DFT results

With SCAN, we obtain for Sr2SiGeO6 in P4/mmm (1 + 1 superlattice) a reflectance at 589 nm of 11.64 %, a refractive index at 589 nm of 2.036, an extinction coefficient at 589 nm of 0.000, a refractive index at 193 nm of 2.120 and an extinction coefficient at 193 nm of 0.107. Calculations on R-3m RbErS2(10-14) on Fm-3m SrF2(110), fit 2 with r²SCAN+rVV10 yield a work of separation of 0.818 J/m², a shortest distance across of 2.26 Å and an interface dipole of 1.34 eV. With DFT (r2SCAN), we obtain for WNi₄Rh in C2/m, #12 a plasma frequency of 3.75 eV, a rms Fermi velocity of 2.60 ×10⁵ m/s, a resistivity times mean free path of 10.0 ×10⁻¹⁶ Ω m², a lowest plasma frequency of 3.38 eV, a highest plasma frequency of 4.10 eV and a resistivity times mean free path along best axis of 8.49 ×10⁻¹⁶ Ω m². With hybrid DFT (HSE06), we obtain for FrPaTe3 in Pm-3m a calculated least direct gap of 0.91 eV, a calculated band gap with spin-orbit coupling of 0.48 eV and a calculated least direct gap with spin-orbit coupling of 0.48 eV. With DFT-PBEsol, we obtain for Ga₄Al₃PAs₆ in R3m, #160 (fixed In₄Al₃PAs₆ cell) a lowest optical phonon at the zone centre (negative if imaginary) of 36.23 cm⁻¹. Calculations on TaV₈W₃ in P3m1, #156 with DFT (r2SCAN) yield an interband ε2 (0.5 eV) of 44, an interband ε2 (0.75 eV) of 41, an interband ε2 (1 eV) of 41, an interband ε2 (1.25 eV) of 40, an interband ε2 (1.5 eV) of 39 and an interband ε2 (2 eV) of 36. With DFT (r2SCAN), we obtain for amorphous Ta38Ti37Ni25 (remark: a learned potential made the glass) a density of 10.6 g/cm³. Calculations on W5Si3 in I4/mcm (at 600 K) with DFT (r2SCAN) (remark: metallic, and in good metals electrons carry most of the heat; the lattice part leaves out scattering by electrons, so may be too high) yield a lattice thermal conductivity (a) of 5.6 W/(m K), a lattice thermal conductivity (b) of 5.6 W/(m K) and a lattice thermal conductivity (c) of 6.7 W/(m K). Calculations on SrIr₂In₅ in Immm, #71 with DFT (r2SCAN) yield a shear modulus of 27.8 GPa, a Young's modulus of 73.7 GPa, a Poisson ratio of 0.33, a density of 9.27 g/cm³, a hydrostatic bulk modulus of 68.0 GPa and a universal anisotropy index of 0.56. With MACE-MPA-0 (machine-learned potential), we obtain for the (100) face of zirconium disulfide in P2₁/m, #11 (d_slab = 19.2 Å) a surface energy of 0.09 J/m2. Calculations on La2PdAu3Ge4 in P-4m2 with DFT (r2SCAN) yield a mean Bader charge (La) of 1.65 e, a mean Bader charge (Pd) of -0.59 e, a mean Bader charge (Au) of -0.97 e and a mean Bader charge (Ge) of 0.05 e. With hybrid DFT (HSE06), we obtain for the (100) face of xenotime thulium phosphate (outermost layer O, subsurface TmPO₂, from the bulk band edges) (remark: 4f levels left out) a surface ionization energy of 8.95 eV. Calculations on the GaN(101̄0)/YGa₂ interface with DFT (r2SCAN) yield an interface energy of 1.04 J/m². Calculations on La₃AgO₆ in P2/m, #10 with rMS-RPBEl (remark: doubtful) yield a mean electron mass of 1.51 m_e. Calculations on LiYCu₂P₂ in P3̄m1, #164 with DFT (r2SCAN) yield a unscreened plasma energy of free electrons of 1.83 eV, a least unscreened plasma energy over polarisations of 1.78 eV, a lowest plasmon of 16.88 eV, a sunlight absorbed by an opaque piece of 56 %, a daylight through a 10 nm film of 31 % and a width of hyperbolic range of 0.00 eV. With learned potential, on a structure that it relaxed and DFT didn't, we obtain for the (100) face of Ag₂In₈As₇Te₃ in Cm, #8 (slab: large) an adsorption energy of H by a learned potential, on a structure that it relaxed and DFT didn't of -0.15 eV, an adsorption energy of Cl by a learned potential, on a structure that it relaxed and DFT didn't of -0.26 eV and an adsorption energy of H less that of Cl by a learned potential, on a structure that it relaxed and DFT didn't of 0.11 eV. Calculations on EuGa₂Te₄ in Cccm, #66 with r²SCAN+rVV10 yield a log moment slope with log volume of 0.03 and a hydrostatic bulk modulus of 29.6 GPa. Calculations on BaAu₂GaSn in P4/nmm, #129 with DFT (r2SCAN) yield a mean Bader basin volume (Ba) of 26.4 Å³, a mean Bader basin volume (Au) of 27.4 Å³, a mean Bader basin volume (Ga) of 17.9 Å³ and a mean Bader basin volume (Sn) of 23.8 Å³. With r²SCAN+rVV10, we obtain for Sn₄AsSeS₂ in P2/m, #10 a volume of 24.4 Å³/atom. With DFT (r2SCAN), we obtain for WMo₂Al₈ in C2/m, #12 an energy of formation of -0.31 eV/atom. Calculations on Bi₂Te₂BrCl in P3m1, #156 with r²SCAN+rVV10 yield an electron mass (in the ab plane) of 0.17 m_e and an electron mass (along c) of 0.96 m_e. With DFT (r2SCAN), we obtain for germanium(IV) sulfate in R3, #146 a bulk over shear modulus of 1.82, a longitudinal sound speed of 5.91 km/s, a transverse sound speed of 3.33 km/s, a mean sound speed of 3.70 km/s, a Debye temperature of 480 K and a minimum lattice thermal conductivity of 1.3 W/(m K). Calculations on ReSi₂O₃(PO₄)₃ in P1̄, #2 with DFT (r2SCAN) yield an elastic constant (C44) of 22.6 GPa, an elastic constant (C55) of 56.2 GPa, an elastic constant (C66) of 57.0 GPa, an elastic constant (C14) of 5.2 GPa, an elastic constant (C15) of -16.9 GPa and an elastic constant (C16) of -2.5 GPa. Calculations on ditungsten trinitride in Cm, #8 with DFT (r2SCAN) yield a states at Fermi level with spin-orbit coupling of 0.02 per eV per atom and a cohesive energy with spin-orbit coupling of 6.45 eV/atom. With hybrid DFT (HSE06), we obtain for HgSn₂Se₂Te in P3m1, #156 (remark: doubtful: it includes the strain energy of another functional's geometry) an energy of formation of -0.25 eV/atom. With r²SCAN+rVV10, we obtain for BiCrSe3 in P21/m (at 600 K) a frequency below which heat is carried (50%) of 29 cm-1 and a frequency below which heat is carried (90%) of 84 cm-1. With DFT (r2SCAN), we obtain for TiNb14Mo in Cmmm a net moment of 0.00 μB/atom. With r²SCAN with HSE06 band edges, we obtain for the InAlAs₂(001)/AuGa₂ interface (remark: this method failed a lab check: a barrier's change between two contacts on one III–V crystal; this method failed a lab check: a barrier's change between two nitrides or other such compounds on Si or Ge) an electron barrier of 0.686 eV and a hole barrier of 0.674 eV. Calculations on TaMn2GeC2 in P63/mmc (double counting: fixed, bands: r2scan, kelvin: 600) with r²SCAN+DMFT at 600 K with a fixed double counting yield a magnetic ions' share of the states at the poorer edge of the gap by DMFT, taken as 0 if there is no gap or a wide band sets it of 0.00 %. Calculations on BaSb₂As in C2/m, #12 with r²SCAN+rVV10 yield a unscreened plasma energy of free electrons of 1.81 eV, a least unscreened plasma energy over polarisations of 1.00 eV, a lowest plasmon of 12.57 eV, a sunlight absorbed by an opaque piece of 59 %, a daylight through a 10 nm film of 29 % and a width of hyperbolic range of 0.14 eV. Calculations on Sc₃IrGe₃ in Pnma, #62 with DFT (r2SCAN) yield an energy of formation of -0.93 eV/atom. Calculations on Zr₂Co in Pnma, #62 with DFT (r2SCAN) yield an interband ε2 (3 eV) of 22 and an interband ε2 (5 eV) of 9.9.